DFT results

When HgZr2TiS6 (P-3m1, no. 164) is calculated with DFT-r2SCAN, the net spin moment is 0.0 Bohr magnetons per atom. We ran DFT-PBE on CsCoMnO4 (I-4, no. 82) and found that its net spin moment is 0.1 Bohr magnetons per atom. When ScZrPdN (Cmcm) is calculated with DFT-r2SCAN, the net spin moment is 0.0 Bohr magnetons per atom. When AuUSe (P4/nmm) is calculated with DFT-PBE, the net spin moment is 1.0 Bohr magnetons per atom.